Computed values

## Y2Mn2CoRuGe4 (space group C222)
DFT-PBEsol results
unit cell volume (Z = 2): 326.3 Å³

## Cu15Te8 (space group P3m1, no. 156)
DFT-PBEsol results
unit cell volume (Z = 1): 418.6 Å³

## molybdenum pentafluoride (space group C2/m, no. 12)
optB88-vdW results
unit cell volume: 675.8 Å³
number of atoms in the cell: 48

## ThRuSi2 (space group Cmcm, no. 63)
DFT-PBEsol results
unit cell volume: 292.3 Å³
number of atoms in the cell: 16

## SmGeO (space group R-3m, no. 166)
DFT-r2SCAN results
unit cell volume (hexagonal axes, 18 atoms): 339.7 Å³
volume per atom: 18.87 Å³

## HgZn4SSe4 (space group R3m, no. 160)
optB88-vdW results
unit cell volume (hexagonal axes): 734.7 Å³
number of formula units Z: 3

## UCrB4 (space group Pbam)
DFT-r2SCAN results
unit cell volume (Z = 4): 235.4 Å³

## cubic rubidium selenide
DFT-PBEsol results
unit cell volume: 502.3 Å³
number of formula units Z: 4

## HfZr4N5 (space group I4/mmm)
PET-OMat-S (machine-learned potential) results
unit cell volume: 240.7 Å³
number of atoms in the cell: 20

## Fe4As3PSe4 (space group P1)
MACE-MPA-0 (machine-learned potential) results
unit cell volume (12 atoms): 185.1 Å³

## Ag2AsOF5 (space group Imm2, no. 44)
DFT-HSE06 results
unit cell volume: 322.7 Å³
number of formula units Z: 2
volume per atom: 17.93 Å³

## NaInTiF6 (space group P312)
DFT-r2SCAN results
unit cell volume (Z = 1): 152.6 Å³
volume per atom: 16.96 Å³

## SiB2CP2 (space group Cmc2_1, no. 36)
HSE06+D3 results
unit cell volume (Z = 4): 260.6 Å³

## MgCdTe2 (space group R3m, no. 160)
r2SCAN+rVV10 results
unit cell volume (hexagonal axes): 408.4 Å³
number of formula units Z: 3
volume per atom: 34.03 Å³

## Ba4Sr3MgGe4 (space group Pm, no. 6)
DFT-PBEsol results
unit cell volume: 396.9 Å³
number of atoms in the cell: 12
volume per atom: 33.08 Å³

## ordered Nb0.5Ta0.5C (space group P4/mmm, no. 123)
LAK results
unit cell volume (4 atoms): 46.08 Å³

## rock-salt YSb (space group Fm-3m)
DFT-PBEsol results
unit cell volume (8 atoms): 229.0 Å³
volume per atom: 28.63 Å³

## La8P3NS3 (space group R-3m)
GAM results
unit cell volume (hexagonal axes, Z = 3): 1265 Å³

## Ag2Al6AsP3Te4 (space group Fmm2, no. 42)
DFT-PBEsol results
unit cell volume (Z = 4): 1608 Å³

## FeCu2Pt (space group P4/mmm, no. 123)
BEEF-vdW results
unit cell volume: 53.59 Å³
number of atoms in the cell: 4
volume per atom: 13.40 Å³

## HfMoRu2P2 (space group P2_1/m, no. 11)
DFT-PBEsol results
unit cell volume (12 atoms): 167.6 Å³
volume per atom: 13.97 Å³

## LaPt2ZnAg (space group F222, no. 22)
optPBE-vdW results
unit cell volume: 416.1 Å³
number of formula units Z: 4
volume per atom: 20.80 Å³

## ZrOsB2 (space group Pnma, no. 62)
DFT-r2SCAN results
unit cell volume (Z = 4): 184.8 Å³
volume per atom: 11.55 Å³

## Mg2CdSc6Zn3 (space group Cmmm, no. 65)
DFT-r2SCAN results
unit cell volume (24 atoms): 492.9 Å³